Simulation summary

Within PBEsol+DMFT, W<sub>2</sub>NiCoP<sub>4</sub> (P-3m1, no. 164) (applied [0001]–[1-100] shear of +4.5%) is found to have a coefficient of the T-linear term in the electronic heat capacity of 7.360 mJ/(mol K²).
Within r²SCAN, RuTi<sub>2</sub>S<sub>4</sub> (C2/m, no. 12) is found to have an energy above the convex hull of 38 meV/atom, a cohesion energy of 5.21 eV/atom, a N(E<sub>F</sub>) of 0.54 per eV per atom, a bare electronic specific heat coefficient γ of 8.82 mJ/(mol K²) and a density of 4.73 g/cm³.
Within r²SCAN, ScInCu<sub>2</sub>O<sub>4</sub> (P2/m, no. 10) is found to have an orientation-averaged linear thermal expansion coefficient α<sub>L</sub>(300 K) of 3.220 ×10⁻⁶ K⁻¹, an overall Grueneisen parameter (T = 300 K) of 0.525, a constant-pressure heat capacity at 300 K of 159.36 J/(mol K) and a S at 298.15 K of 183.92 J/(mol K).
PdV<sub>2</sub>C (P6<sub>3</sub>/mmc, no. 194) was studied in r2SCAN+DMFT at 600 K with a fixed double counting, where its spectral weight on magnetic ions normalised to the total at the poorer edge of the DMFT energy gap, assigned 0 if there is no gap or a broad band sets it equals 0.00 % and its electronic heat capacity coefficient by DMFT equals 9.56 mJ/(mol K²).
CaCo<sub>2</sub>SiGa (I4mm, no. 107) was studied in PBEsol+DMFT, where its coefficient of the T-linear term in the electronic heat capacity equals 7.540 mJ/(mol K²).
Within PBEsol+DMFT, MoCo5Pt6 (Immm) (at 6 GPa) is found to have a coefficient of the T-linear term in the electronic heat capacity of 135.2 mJ/(mol K²).
Within r²SCAN, NaAgF4 (I4/mcm) is found to have a lattice vibrational entropy at 50 K of 15.0 J/(mol K), a lattice vibrational entropy at 100 K of 49.8 J/(mol K), a lattice vibrational entropy at 200 K of 113.4 J/(mol K), a lattice vibrational entropy at 298 K of 161.4 J/(mol K), a lattice vibrational entropy at 600 K of 257.4 J/(mol K) and a lattice vibrational entropy at 1000 K of 331.8 J/(mol K).
BaGeB<sub>2</sub>Se<sub>6</sub> (P1, no. 1) was studied in r²SCAN, where its C<sub>V</sub> at 50 K equals 77 J/(mol K), its C<sub>V</sub> at 100 K equals 141 J/(mol K), its C<sub>V</sub> at 200 K equals 194 J/(mol K), its C<sub>V</sub> at 298 K equals 218 J/(mol K), its C<sub>V</sub> at 600 K equals 240 J/(mol K) and its C<sub>V</sub> at 1000 K equals 246 J/(mol K).
Within PBEsol+DMFT, a (0001) film of Ni2Sn3 (about 12 Å thick, with In for the outermost Sn) is found to have a coefficient of the T-linear term in the electronic heat capacity of 4.320 mJ/(mol K²).
Within PBEsol+DMFT, orthorhombic ordered TiMo₀.₅W₀.₅PtAl₅ (Fmm2) (at 5 GPa) is found to have a coefficient of the T-linear term in the electronic heat capacity of 11.256 mJ/(mol K²).
Within r²SCAN, In<sub>3</sub>AgMg<sub>4</sub>Ba<sub>2</sub> (P-4m2, no. 115) is found to have an energy above the convex hull of 62 meV/atom, a cohesion energy of 2.42 eV/atom, a N(E<sub>F</sub>) of 0.47 per eV per atom, a bare electronic specific heat coefficient γ of 11.2 mJ/(mol K²) and a density of 4.68 g/cm³.
Al<sub>3</sub>Ag<sub>6</sub>Ca<sub>2</sub> (R-3c, no. 167) was studied in r²SCAN, where its energy above the convex hull equals 0.0 meV/atom, its cohesion energy equals 3.19 eV/atom, its N(E<sub>F</sub>) equals 0.40 per eV per atom, its bare electronic specific heat coefficient γ equals 10.3 mJ/(mol K²) and its density equals 6.06 g/cm³.